| formula | space group | method | result |
|---|---|---|---|
| Cd4S3Te | C2/m | PET-OMat-S (machine-learned potential) | volume of the unit cell 367.7 Å³; number of atoms in the cell 16; volume per atom 22.98 Å³ |
| AcSbS3 | P21/c | r²SCAN+rVV10 | cell volume 526.4 Å³; number of formula units Z 4 |
| CuBaP | P63/mmc | rev-vdW-DF2 | volume of the conventional unit cell 142.4 Å³; number of formula units Z 2 |
| aluminium orthovanadate (AlVO4) | Cmcm | HSE06 | conventional cell volume (24 atoms) 259.1 Å³; volume per atom 10.80 Å³ |